Calculated properties

Crystal  Space group  Theory  Result
BaCoS₂  P2₁/m, #11  r2SCAN+rVV10  unit cell volume (16 atoms) 362.7 Å³
GaAl₂  P3̄m1, #164  SCAN  unit-cell volume 49.14 Å³; number of formula units Z 1
diopside (calcium magnesium metasilicate)  C2/c, #15  r2SCAN+D4  cell volume V 435.6 Å³; number of atoms in the cell 40
Co₁₂Rh₁₃H₇  R3̄m, #166  r2SCAN  unit-cell volume (hexagonal axes, Z = 3) 992.6 Å³